DFT results

[DFT (r2SCAN)] Mn3Fe (Pmm2): shear modulus = 50.9 GPa, Young's modulus = 129 GPa, Poisson ratio = 0.26, density = 6.61 g/cm³, hydrostatic bulk modulus = 89.4 GPa, universal anisotropy index = 1.6
[r2SCAN+rVV10] P63/mmc Ti(0001) on Fm-3m NaI(100), fit 2: shortest distance across = 2.92 Å, interface dipole = 2.39 eV
[r2SCAN+rVV10] ε-indium(II) selenide, at 600 K: lattice thermal conductivity (a) = 4.8 W/(m K), lattice thermal conductivity (b) = 4.8 W/(m K), lattice thermal conductivity (c) = 0.68 W/(m K)
[r2SCAN+rVV10] La2OScY (P4/mmm, No. 123): interband ε2 (0.5 eV) = 44, interband ε2 (0.75 eV) = 35, interband ε2 (1 eV) = 40, interband ε2 (1.25 eV) = 33, interband ε2 (1.5 eV) = 22, interband ε2 (2 eV) = 17
[PET-OMat-S (machine-learned potential)] InGa4As5 (R3m): volume = 25.0 Å³/atom
[DFT (LDA)] GeSbScTe4 (R3m, No. 160): lowest optical phonon at the zone centre (negative if imaginary) = 39.47 cm⁻¹
[r2SCAN+rVV10 shifted to the HSE06 gap] KSb2 (C2/m, No. 12): refractive index at 589 nm (at 22° from c) = 3.20, refractive index at 589 nm (at 17° from a) = 4.76, refractive index at 589 nm (along b) = 5.01
[r2SCAN+rVV10] Al(110) (Fm-3m) on MgAl2O4(110) (Fd-3m) (remark: this method failed a lab check: work of separation): work of separation = 1.48 J/m²
[r2SCAN + SOC] tarbuttite (zinc hydroxide phosphate), holes: Seebeck coefficient at 300 K (doping 1e+18 per cm³) = 727 μV/K, Seebeck coefficient at 300 K (doping 1e+19 per cm³) = 528 μV/K, Seebeck coefficient at 300 K (doping 1e+20 per cm³) = 331 μV/K, Seebeck coefficient at 300 K (doping 1e+21 per cm³) = 143 μV/K
[hybrid DFT (HSE06)] Al3Co4Ge (P4/mmm, No. 123) (remark: doubtful): lowest optical phonon at the zone centre (negative if imaginary) = 99.98 cm⁻¹
[hybrid DFT (HSE06)] Ta0.5V1.5O5 (C2/c), random alloy: gaps to the conduction edge at other points (zone-boundary point k = (1, 0, 0)) = 3.06 eV, gaps to the conduction edge at other points (near k = (0.17, 0.44, −0.08)) = 3.27 eV, gaps to the conduction edge at other points (near k = (0, 0.56, 0)) = 3.27 eV, gaps to the conduction edge at other points (zone-boundary point k = (0.5, 0.5, 0)) = 3.27 eV
[DFT (r2SCAN)] Hf2Si2Ta (P4/mbm, No. 127): electrons per atom (filled shells, Hf 5d) = 3.2, band centre from the Fermi level (filled shells, Hf 5d) = -2.44 eV, electrons per atom (filled shells, Ta 5d) = 4.1, band centre from the Fermi level (filled shells, Ta 5d) = -1.80 eV, electrons per atom (filled shells, Si 3p) = 2.9, band centre from the Fermi level (filled shells, Si 3p) = -3.56 eV
[DFT (r2SCAN)] Dy4Ga12Ni (Im-3m, No. 229): superconducting temperature at other mu star without 4f moments (0.10) = 0.00 K, superconducting temperature at other mu star without 4f moments (0.16) = 0.00 K
[DFT (r2SCAN)] Mo2RhPt (P4/mmm): energy of formation = -0.26 eV/atom
[r2SCAN+rVV10] MoPtS6Sn (P3m1, No. 156), on the lattice of PtSnMoSe6: mean distance to the nearest neighbour = 2.499 Å, mean distance from the S site to its 3 nearest neighbours = 2.500 Å
[hybrid DFT (HSE06)] Sr6InCr(BO3)6 (R-3): calculated band gap = 5.43 eV
[r2SCAN+rVV10] CuScTe2 (P2/m, No. 10): field gradient Vzz (Cu) = -0.44 ×10²¹ V/m², field gradient's asymmetry (Cu) = 0.57, quadrupole coupling size (Cu) = 2.33 MHz, highest NQR line (Cu) = 1.23 MHz
[r2SCAN+U] F6FeZr (P-1, No. 2): largest spin moment within a sphere = 3.48 μB
[hybrid DFT (HSE06)] chondrodite (F2Mg5O8Si2): calculated band gap = 7.02 eV
[DFT (r2SCAN)] Al4La2Pt3Sn (P-4m2, No. 115): interband ε2 (0.5 eV) = 63, interband ε2 (0.75 eV) = 47, interband ε2 (1 eV) = 33, interband ε2 (1.25 eV) = 20, interband ε2 (1.5 eV) = 17, interband ε2 (2 eV) = 15
[hybrid DFT (HSE06)] O6PdV2 (C2/c, No. 15): calculated band gap = 1.95 eV
[r2SCAN+U] CuO12Ru3Sr4 (I4/mmm, No. 139): quadrupole coupling size (Cu) = 145 MHz, highest NQR line (Cu) = 72.5 MHz
[PET-OMat-S+D3(BJ) (machine-learned potential)] Cd8Mg2SeSTe8 (P1): energy of formation = -0.50 eV/atom
[HISS] In3Ru (P4_2/mnm, No. 136), +2.4% uniaxial strain along [110]: volume = 22.2 Å³/atom
[r2SCAN+rVV10] C5H10N2O8Zn (P-1, No. 2): electron mass (at 18° from the normal to the bc plane) = 2.5 m_e, electron mass (at 15° from b) = 6.0 m_e
[r2SCAN+rVV10] Cu2HgRuSe4 (P2/m, No. 10): energy of formation = -0.17 eV/atom
[DFT (r2SCAN)] In2Mg5Rh2Zn (P4/mbm, No. 127): absorption of a small sphere in water (400 to 700 nm) = 17 μm²/μm³, absorption of a small sphere in water (700 to 1350 nm) = 3.3 μm²/μm³
[DFT-PBEsol] B4CaZr (P6/mmm, No. 191): energy of formation = -0.63 eV/atom
[MACE-MPA-0 (machine-learned potential)] Bi2GaHf2TaZr3 (Amm2, No. 38): energy of formation = -0.30 eV/atom
[DFT-PBEsol] H2Rb2S (C2/c, No. 15): elastic Debye temperature = 189.1 K
[PET-MAD-S 1.6 (machine-learned potential)] AlV5Zn2 (I4/mmm, No. 139): lowest optical phonon at the zone centre (negative if imaginary) = 146.6 cm⁻¹
[r2SCAN+rVV10] Hf2Te3 (2-1-16) (R-3, No. 148): work function = 3.94 eV